First-principles data

Formula	Space group	Functional	Result
calcium digermanide	No. 164	r2SCAN	conventional cell volume (Z = 1) 69.00 Å³
AuAgMg₄La₂	No. 38	r2SCAN	unit cell volume 399.8 Å³; number of formula units Z 2